Within Stillinger-Weber (force field), HgZnSe2 (P3m1) is found to have a unit-cell volume of 101.1 Å³, a number of formula units Z of 1 and a volume per atom of 25.28 Å³. Within PBE+D3(BJ), W2Ti2S7Se (Cm) is found to have a unit-cell volume of 435.3 Å³ and a number of formula units Z of 2. TiTaCo4Ni2 (Pmm2) was studied in EAM (force field), where its unit-cell volume equals 98.62 Å³ and its number of formula units Z equals 1. Within r²SCAN, Sr2SbAs5 (Cm) is found to have a unit-cell volume (16 atoms) of 436.9 Å³. LiGaSeS (Cc) was studied in HSE, where its unit-cell volume equals 346.2 Å³ and its number of formula units Z equals 4. Within SCAN+rVV10, GaAsS4 (I-4) is found to have a unit-cell volume of 280.2 Å³, a number of formula units Z of 2 and a volume per atom of 23.35 Å³. Within r2SCAN+rVV10, Na2ZnSnS4 (I-4) is found to have a unit-cell volume of 382.6 Å³ and a number of atoms in the cell of 16. Within PET-OMat-S (machine-learned potential), ZnSiO3 (zinc metasilicate) (Ibam) is found to have a unit-cell volume of 576.6 Å³, a number of atoms in the cell of 40 and a volume per atom of 14.42 Å³. HfTaGe (P4/nmm) was studied in r²SCAN, where its unit-cell volume (6 atoms) equals 109.4 Å³ and its volume per atom equals 18.24 Å³. Within MS1, KScSe2 (R-3m) is found to have a unit-cell volume (hexagonal axes) of 321.2 Å³ and a number of atoms in the cell of 12. Within GGA-PBEsol, Sr2NiPtO6 (P-3m1) is found to have a unit-cell volume (Z = 1) of 129.1 Å³. Within MACE-MPA-0+D3(BJ) (machine-learned potential), delafossite InCuO2 (R-3m) is found to have a unit-cell volume (hexagonal axes, Z = 3) of 168.5 Å³. 3R-zirconium dichloride was studied in PET-OMATPES (a learned potential that was trained on r2SCAN), at its own relaxed structure and not DFT's, where its unit-cell volume (hexagonal axes) equals 202.7 Å³ and its number of formula units Z equals 3. Within GGA-PBEsol, Cu2CdHfS4 (Fmm2) (remark: doubtful: it relaxed to a cell whose proportions differ from the given one's by over 8%) is found to have a unit-cell volume of 655.9 Å³ and a number of formula units Z of 4. Within r²SCAN, Cs2La2ZnCdS6 (Amm2) is found to have a unit-cell volume of 740.2 Å³ and a number of atoms in the cell of 24. Within PBE+D3(BJ), Bi4TeSe2 (C2/m) is found to have a unit-cell volume (14 atoms) of 435.6 Å³ and a volume per atom of 31.11 Å³. Ti3Nb2Mn5 (I4/m) was studied in r²SCAN, where its unit-cell volume (40 atoms) equals 546.0 Å³ and its volume per atom equals 13.65 Å³. Within GGA-PBE, hexagonal cadmium selenide is found to have a unit-cell volume of 119.7 Å³ and a number of formula units Z of 2. Pt4GeSi (C2/m) was studied in PET-OMAD-S (machine-learned potential), where its unit-cell volume equals 190.0 Å³ and its number of atoms in the cell equals 12. Within GGA-PBEsol, KYPt2As2 (P63/mmc) is found to have a unit-cell volume of 273.6 Å³ and a number of formula units Z of 2. Within GGA-PBEsol, RbLiZnO2 (C2/m) is found to have a unit-cell volume of 269.5 Å³, a number of atoms in the cell of 20 and a volume per atom of 13.48 Å³. Within r2SCAN+rVV10, Ge3O5(OH)2 (C2) is found to have a unit-cell volume of 411.4 Å³ and a number of atoms in the cell of 48. Within MACE-MPA-0 (machine-learned potential), Hf8NiGe3 (P422) is found to have a unit-cell volume of 229.8 Å³ and a number of atoms in the cell of 12. Within r2SCAN+rVV10, LaScC2 (P21/c) is found to have a unit-cell volume of 276.3 Å³ and a number of formula units Z of 4.